revPBE gives PdPt2Ni [Pmmm] (remark: another spin order may be lower) a total spin moment per formula unit of 1.71 μB. r2SCAN+rVV10 gives PaI3 [P6_3/mmc] a total spin moment per formula unit of 0.00 μB. DFT (r2SCAN) predicts that Sr2Ge [Fm-3m] has a total spin moment per formula unit of 0.00 μB. r2SCAN+U predicts that ZnCo2F6 [P-31m] has a total spin moment per formula unit of 0.00 μB. DFT (r2SCAN) gives BaTh2N3 [P-3m1] a total spin moment per formula unit of 0.00 μB. OFR2 gives MgVN2 [P6_3/mmc] (remark: other calculations of this phase find no net moment) a total spin moment per formula unit of 0.85 μB. r2SCAN+rVV10 gives PbPtCl6 [R-3] a total spin moment per formula unit of 0.00 μB. SCAN gives MnAuAl4 [I422] (remark: another spin order may be lower) a total spin moment per formula unit of 2.59 μB. vdW-DF2 gives Zr2CrPt [Cmmm] a total spin moment per formula unit of 0.46 μB. r2SCAN+U gives SrCa2MnAsF5 [P6_3mc] a total spin moment per formula unit of 0.00 μB. RPBE predicts that CoAgCu [P3m1] (remark: not the ground state) has a total spin moment per formula unit of 1.64 μB. r2SCAN+rVV10 gives AgI2Cl [Cm] a total spin moment per formula unit of 0.00 μB. DFT (r2SCAN) predicts that ScZrB4 [P6/mmm] has a total spin moment per formula unit of 0.00 μB. DFT (r2SCAN) gives RbAcMo2O8 [I-4] a total spin moment per formula unit of 0.00 μB. HSE06+D3 predicts that Ag2CdGeTe4 [I-42m] has a total spin moment per formula unit of 0.00 μB. DFT (r2SCAN) predicts that Ru2O5 [Pnma] has a total spin moment per formula unit of 0.00 μB. DFT (r2SCAN) gives NaCa3VN4 [P-1] a total spin moment per formula unit of 0.00 μB. vdW-DF predicts that VSb3S8 [R-3m] (remark: another spin order may be lower) has a total spin moment per formula unit of 1.62 μB. r2SCAN+rVV10 gives K4U3ZrS8 [R-3m] a total spin moment per formula unit of 0.00 μB. DFT-PBEsol predicts that Co5Cu7 [Cmmm] (remark: another spin order may be lower) has a total spin moment per formula unit of 7.73 μB. LDA (VWN) predicts that MgCoO2 [R-3m] (remark: other calculations of this phase find no net moment) has a total spin moment per formula unit of 3.0 μB. DFT (r2SCAN) predicts that SrPbAlNbO6 [Imm2] has a total spin moment per formula unit of 0.00 μB. DFT (r2SCAN) gives Hf5Al3C [P6_3/mcm] a total spin moment per formula unit of 0.00 μB. r2SCAN+rVV10 predicts that γ-CuI [F-43m] has a total spin moment per formula unit of 0.00 μB. DFT-PBEsol gives Mn3Ga [Pm-3n] (remark: another spin order may be lower) a total spin moment per formula unit of 0.88 μB. optPBE-vdW predicts that EuAg2Si2 [I4/mmm] (remark: other calculations of this phase find no net moment) has a total spin moment per formula unit of 6.78 μB. DFT (r2SCAN) predicts that CsRu2P2 [I4/mmm] has a total spin moment per formula unit of 0.00 μB. DFT (r2SCAN) predicts that Mn2Al5 [P6_3/mmc] has a total spin moment per formula unit of 0.00 μB. DFT-PBEsol predicts that Mg2Hg [Pnma] has a total spin moment per formula unit of 0.00 μB. DFT (r2SCAN) predicts that In3GaP4 [I-42m] has a total spin moment per formula unit of 0.00 μB. r2SCAN+rVV10 predicts that LiMnO4·3H2O [P6_3mc] has a total spin moment per formula unit of 0.00 μB. r2SCAN+rVV10 predicts that PaSc [R-3m] has a total spin moment per formula unit of 0.00 μB.